{"compound": "cubic AlCo6Sc12", "space_group": "Im-3", "method": "r2SCAN", "stiffness coefficient c11 [GPa]": 128, "stiffness coefficient c12 [GPa]": 48.5, "stiffness coefficient c44 [GPa]": 42.0}